First-principles data

compound & space group & case & method & near-Fermi-level density of states (DOS, window half-width ≈ 0.4 eV) [states/eV per atom] \\
\hline
Ta5Si2C7 & R3m & on the lattice of Ge5Si2C7 & TM & 0.672 \\